First-principles data

NiRh6Pt in C2/m, no. 12; r2SCAN+SOC; magnetic anisotropy constant 0.57 MJ/m³; magnetic anisotropy energy 0.38 meV per magnetic atom
NaMnBrCl2 in Cmcm, no. 63; r2SCAN+SOC; magnetic anisotropy constant 0.068 MJ/m³; magnetic anisotropy energy 0.049 meV per magnetic atom
Co3Ni2Ir4 in C2/m; r2SCAN+SOC; magnetic anisotropy constant 7.12 MJ/m³; magnetic anisotropy energy 1.0 meV per magnetic atom; magnetic anisotropy field 19 T; magnetic hardness parameter 3.12; bound on the energy product 183 kJ/m³; spin magnetisation 0.96 T
YFeBC in P4/nmm, no. 129; r2SCAN+SOC; magnetic anisotropy constant -1.19 MJ/m³; magnetic anisotropy energy -0.37 meV per magnetic atom; spin magnetisation 0.50 T
Cr4GeAsN2 in P-6m2, no. 187; r2SCAN+SOC; magnetic anisotropy constant -0.51 MJ/m³; magnetic anisotropy energy -0.076 meV per magnetic atom
CdSnVF6 in P-31c; r2SCAN+SOC; magnetic anisotropy constant 0.0082 MJ/m³; spin magnetisation 0.25 T
C22H12MnO8 in P-1, no. 2; r2SCAN+SOC; magnetic anisotropy constant 0.011 MJ/m³; magnetic anisotropy energy 0.027 meV per magnetic atom
Mn2BiTe in P-6m2, no. 187; r2SCAN+SOC; magnetic anisotropy constant -14.1 MJ/m³; magnetic anisotropy energy -4.3 meV per magnetic atom
Bi2MnF8 in C2/m, no. 12; r2SCAN+SOC; magnetic anisotropy constant 0.088 MJ/m³; magnetic anisotropy energy 0.074 meV per magnetic atom
V2Fe2Au in P4/mbm, no. 127; r2SCAN+SOC; magnetic anisotropy constant -2.32 MJ/m³; magnetic anisotropy energy -0.25 meV per magnetic atom; spin magnetisation 0.15 T
KLi6WO6 in R-3m, no. 166; r2SCAN+SOC; magnetic anisotropy constant -6.90 MJ/m³; magnetic anisotropy energy -6.0 meV per magnetic atom; spin magnetisation 0.08 T